tetragonal Li₄OBrI (space group No. 107) / MACE-MPA-0 (machine-learned potential) / cell volume V (Z = 2) 252.8 Å³
tetragonal CuMgZn₂Se₄ (space group No. 121) / r²SCAN / unit cell volume (Z = 2) 368.2 Å³
Heusler MnCo₂Sb (space group No. 225) / r²SCAN / unit cell volume 213.1 Å³ / number of formula units Z 4
ZrGeTe (space group P4/nmm) / PBE / cell volume 131.9 Å³ / number of atoms in the cell 6
orthorhombic TaV₂ (space group No. 65) / r²SCAN / unit cell volume (12 atoms) 179.8 Å³
monoclinic Pb₂YAgSe₄ (space group No. 12) / r²SCAN / unit cell volume (16 atoms) 432.8 Å³
monoclinic Mg₂VO₃ (space group No. 12) / PBEsol / volume of the unit cell (12 atoms) 111.9 Å³
trigonal Mg₄Rh₂Ag₃ (space group No. 164) / PET-MAD-S 1.6 (machine-learned potential) / volume of the conventional unit cell (9 atoms) 145.6 Å³ / volume per atom 16.18 Å³
MoSn2 (space group P6222) / PBEsol / unit cell volume (Z = 3) 172.1 Å³
Pd2RuPtGe4 (space group Pm) / optB88-vdW / unit cell volume (Z = 1) 132.4 Å³
orthorhombic Cs₂KAlP₂ (space group No. 72) / r²SCAN+rVV10 / unit cell volume (24 atoms) 752.9 Å³ / volume per atom 31.37 Å³
hexagonal YMgAl (space group No. 189) / rev-vdW-DF2 / unit-cell volume 207.8 Å³ / number of atoms in the cell 9
Ta4GaC2As (space group P-6m2) / SCAN / unit cell volume 111.8 Å³ / number of atoms in the cell 8
hexagonal Lu₃CuSiSe₇ (space group No. 173) / PBEsol / unit-cell volume (24 atoms) 514.8 Å³ / volume per atom 21.45 Å³
BaAgO2 (space group Cmmm) / r²SCAN / cell volume 282.8 Å³ / number of atoms in the cell 16
monoclinic MoNb₂N₃ (space group No. 8) / BEEF-vdW / volume of the unit cell (12 atoms) 128.8 Å³
monoclinic Fe₃CrO₆ (space group No. 5) / r²SCAN+U / unit cell volume 219.8 Å³ / number of atoms in the cell 20 / volume per atom 10.99 Å³
trigonal Mg₃Sb₂ / PBEsol / unit cell volume (Z = 1) 129.1 Å³ / volume per atom 25.82 Å³
double perovskite Cs₂AgInBr₆ (space group No. 225) / MACE-MPA-0 (machine-learned potential) / unit cell volume (Z = 4) 1422 Å³
Li2CSe3 (space group P63/mcm) / r²SCAN / unit cell volume (12 atoms) 226.1 Å³ / volume per atom 18.84 Å³
tetragonal Rb₂Ag₂F₅ (space group No. 123) / r²SCAN / conventional cell volume 167.7 Å³ / number of atoms in the cell 9
cubic TiVW₂ (space group No. 225) / r²SCAN / unit cell volume (Z = 4) 241.3 Å³ / volume per atom 15.08 Å³
tetragonal YScO₃ (space group No. 140) / r²SCAN / unit-cell volume 246.5 Å³ / number of formula units Z 4
orthorhombic MnCo₄InGa₂ (space group No. 47) / PBEsol / volume of the conventional unit cell 97.44 Å³ / number of formula units Z 1 / volume per atom 12.18 Å³